DFT results

hexagonal CoPt2RuGe2 (space group P-6m2) | MACE-MPA-0 (machine-learned potential) | elastic constant C44 26.32 GPa | Poisson's ratio (Hill average) 0.455
tetragonal Ga2Rh3Mo (space group P4/mmm) | PET-OMat-S (machine-learned potential) | elastic constant C44 110.7 GPa | Poisson's ratio (Hill average) 0.308 | longitudinal speed of sound in a polycrystal 5.533 km/s | transverse speed of sound in a polycrystal 2.912 km/s | elastic Debye temperature 400.1 K
YInCu (space group I4mm) | PET-OMAD-S (machine-learned potential) | elastic constant C44 42.01 GPa | Poisson's ratio (Hill average) 0.286 | longitudinal speed of sound in a polycrystal 3.989 km/s | transverse speed of sound in a polycrystal 2.182 km/s | elastic Debye temperature 265.1 K
hexagonal ScYCO (space group P63mc) | MACE-MPA-0+D3(BJ) (machine-learned potential) | elastic constant C44 43.53 GPa | Poisson's ratio (Hill average) 0.326 | longitudinal speed of sound in a polycrystal 6.868 km/s | transverse speed of sound in a polycrystal 3.487 km/s | elastic Debye temperature 469.1 K
tetragonal Al5Co2Ta (space group I4/mmm), at a pressure of 6 GPa | EAM (force field) (remark: doubtful: it relaxed to a cell whose proportions differ from the given one's by over 8%) | elastic constant C44 67.92 GPa | Poisson's ratio (Hill average) 0.380 | longitudinal speed of sound in a polycrystal 5.690 km/s | transverse speed of sound in a polycrystal 2.500 km/s | elastic Debye temperature 345.0 K
rhombohedral NiAlO3 (space group R3c) | MACE-MPA-0 (machine-learned potential) | elastic constant C44 63.02 GPa | Poisson's ratio (Hill average) 0.330 | longitudinal speed of sound in a polycrystal 7.521 km/s | transverse speed of sound in a polycrystal 3.790 km/s | elastic Debye temperature 604.8 K
trigonal AlGa5As4N2 (space group P3m1) | PET-OMAD-S (machine-learned potential) | elastic constant C44 35.14 GPa | Poisson's ratio (Hill average) 0.315 | Vickers hardness (empirical estimate) 5.267 GPa | longitudinal speed of sound in a polycrystal 4.981 km/s | transverse speed of sound in a polycrystal 2.587 km/s | elastic Debye temperature 324.9 K
trigonal Ga3Al3P2Bi4 (space group P3m1) | PET-MAD-S 1.6 (machine-learned potential) | elastic constant C44 23.39 GPa | Poisson's ratio (Hill average) 0.270 | longitudinal speed of sound in a polycrystal 3.849 km/s | transverse speed of sound in a polycrystal 2.159 km/s | elastic Debye temperature 235.5 K